## Au₂RuCo (space group I4̄m2, #119), on the lattice of RuRhAu2
DFT (LDA) results
net moment: 0.74 μB per atom

## NpOBr2 (space group Cm)
r²SCAN+rVV10 results
net moment: 0.00 μB per atom

## Ni2MnSe6 (space group C2/m)
r²SCAN+rVV10 results
net moment: 0.36 μB per atom

## TiSc₄N₄ (space group I4/m, #87)
DFT (r2SCAN) results
net moment: 0.00 μB per atom

## RhFe₅ (space group C2/m, #12), (100) slab, 17.2 Å film
DFT (r2SCAN) results
net moment: 2.54 μB per atom

## Cs₂PF₈ (space group C2/m, #12)
DFT (r2SCAN) results
net moment: 0.09 μB per atom

## Zr3Co8Cu (space group R-3m)
DFT (r2SCAN) results
remark: the magnetic order is undecided
net moment: 0.00 μB per atom

## Mn2Mo3Pt2Ni3 (space group P4/mmm)
vdW-DF-cx results
net moment: 0.74 μB per atom

## BaCaMn2Cl8 (space group P-3)
r²SCAN+U+rVV10 results
net moment: 0.00 μB per atom

## Ru2Ir3Co (space group Amm2), +1% uniaxial strain along [100]
DFT (LDA) results
net moment: 0.10 μB per atom

## Mg₂Y₃Ca (space group P4/mmm, #123)
DFT (r2SCAN) results
net moment: 0.00 μB per atom

## PtNO2F6 (space group Cmmm), at 1 GPa
HISS results
net moment: 0.10 μB per atom

## W₂LaRbO₈ (space group C2/m, #12)
r²SCAN+rVV10 results
net moment: 0.00 μB per atom

## CsCuF5 (space group Immm)
DFT (r2SCAN) results
net moment: 0.00 μB per atom

## Cs4Sc4SbP7S28 (space group P1)
HSEsol results
net moment: 0.00 μB per atom

## InIrO4 (space group P2/c)
DFT (r2SCAN) results
net moment: 0.00 μB per atom

## Zn₂Ni₁₅Y₂ (space group R3̄m, #166)
DFT (r2SCAN) results
net moment: 0.30 μB per atom

## Al₁₀Ge₂O₁₉ (space group Cmc2₁, #36)
DFT (r2SCAN) results
net moment: 0.00 μB per atom

## Mg₄B₇F (space group P3̄m1, #164)
DFT (r2SCAN) results
net moment: 0.00 μB per atom

## Pu₂Tl₃KSe₆ (space group C2/m, #12)
r²SCAN+rVV10 results
net moment: 0.00 μB per atom

## ScPtAl (space group P63/mmc)
DFT (r2SCAN) results
net moment: 0.00 μB per atom

## CrTe2F (space group R-3m)
MS-B86bl results
net moment: 0.70 μB per atom

## CoTl₃Br₅ (space group I4/mcm, #140)
r²SCAN+U+rVV10 results
net moment: 0.00 μB per atom

## Be₆NiCo₂ (space group P6̄2m, #189)
DFT (r2SCAN) results
net moment: 0.00 μB per atom

## langasite-type NbGa₃Ba₃Si₂O₁₄
r²SCANh results
net moment: 0.00 μB per atom

## CuCoZr₂ (space group Fm3̄m, #225)
DFT (r2SCAN) results
net moment: 0.09 μB per atom

## TiVMoN3 (space group R3)
DFT (r2SCAN) results
net moment: 0.00 μB per atom

## ReV₂S₄Se₂ (space group P3m1, #156), on the lattice of Ta2ReS4Se2
v2-sregTM results
net moment: 0.30 μB per atom

## CrAl (space group Fd-3m), +3% biaxial strain in the (110) plane, other dimensions held
DFT (PBEsol) results
net moment: 0.00 μB per atom

## Ga₄IrCo₃ (space group I4/mmm, #139)
DFT (r2SCAN) results
net moment: 0.06 μB per atom

## MoGdO₄F (space group P2₁/c, #14)
DFT (r2SCAN) results
net moment: 0.00 μB per atom

## W₅Ta (space group Cmmm, #65)
revTPSS results
net moment: 0.00 μB per atom